formula	symmetry	system	functional	remark	result
Li5 O4 Tl1	P4_2/nmc	Mg_Tl	r2SCAN with HSE06 band edges	-	transition level above valence band (0/-1) 1.20 eV; transition level below conduction band (0/-1) 2.10 eV
thallium bismuth telluride (TlBiTe2)	R-3m	Bi_Tl	r2SCAN+rVV10 with HSE06 band edges	further charges may be stable	transition level above valence band (+2/+1) 0.66 eV; transition level below conduction band (+2/+1) 0.00 eV; transition level above valence band (+1/0) 0.67 eV; transition level below conduction band (+1/0) 0.00 eV
HfZrO4	Pc	interstitial O, an ordered alloy	PBE0	-	transition level above valence band (0/-2) 2.70 eV
chalcopyrite zinc silicon phosphide	I-42d	H_i	DD-RSH-CAM	-	transition level above valence band (+1/-1) 1.37 eV; transition level below conduction band (+1/-1) 0.66 eV
Mg2 N2 Zn1	I4/mmm	N_Zn	r2SCAN with HSE06 band edges	further charges may be stable	transition level above valence band (+3/+1) 0.40 eV; transition level below conduction band (+3/+1) 0.93 eV
MgGeN2	I-42d	Li on Mg's site	HSE06	further charges may be stable	transition level above valence band (0/-1) 0.82 eV; transition level below conduction band (0/-1) 3.13 eV
β-silicon carbide	-	Ni_Si	HSE06	-	transition level above valence band (+2/+1) 0.15 eV; transition level below conduction band (+2/+1) 2.08 eV; transition level above valence band (+1/0) 0.54 eV; transition level below conduction band (+1/0) 1.69 eV; transition level above valence band (0/-1) 0.99 eV; transition level below conduction band (0/-1) 1.24 eV
Ruddlesden-Popper Ba2ZrO4	I4/mmm	La on Ba's site	HSE06	further charges may be stable	transition level above valence band (+1/0) 4.60 eV; transition level below conduction band (+1/0) 0.00 eV
As2 Ba1 O8 Zn2	P2_1/c	V_As	DD-RSH-CAM	-	transition level above valence band (0/-1) 5.05 eV; transition level below conduction band (0/-1) 2.80 eV; transition level above valence band (-1/-3) 5.84 eV; transition level below conduction band (-1/-3) 2.02 eV; transition level above valence band (-3/-5) 7.50 eV; transition level below conduction band (-3/-5) 0.35 eV
Al1 Ge1 P1 Sr2	P2_1/m	Li_Sr, at (0.18, 0.25, 0.4) on a 2e lattice site	DD-RSH-CAM	-	transition level above valence band (0/-1) 0.00 eV; transition level below conduction band (0/-1) 0.67 eV
Al1 Ba1 F1 O4 Sr2	I4/mcm	V_F	DD-RSH-CAM	-	transition level above valence band (+1/0) 4.33 eV; transition level below conduction band (+1/0) 3.53 eV; transition level above valence band (0/-1) 5.92 eV; transition level below conduction band (0/-1) 1.94 eV
bixbyite indium oxide	Ia-3	Zn_In	HSE06	the host may rearrange around Zn_In(+1)	transition level above valence band (+1/0) 0.60 eV; transition level below conduction band (+1/0) 2.00 eV
α-alumina	R-3c	Cr_Al	DD-RSH-CAM	further charges may be stable	transition level above valence band (-1/-2) 9.64 eV
MgGaF5	C2221	Sn on Ga's site	r2SCAN with HSE06 band edges	-	transition level above valence band (+1/0) 6.13 eV; transition level below conduction band (+1/0) 2.21 eV; transition level above valence band (0/-1) 6.34 eV; transition level below conduction band (0/-1) 2.00 eV
Bi10 O24 Se3	C2	Pb_Bi, Wyck. 4c, x/a = 0.24, y/b = 0.5, z/c = 0.82	r2SCAN with HSE06 band edges	further charges may be stable	transition level above valence band (+2/-1) 0.98 eV; transition level below conduction band (+2/-1) 2.92 eV
Ba2 Ge1	Pnma	H_i	r2SCAN with HSE06 band edges	further charges may be stable	transition level above valence band (+1/-1) 0.20 eV; transition level below conduction band (+1/-1) 0.11 eV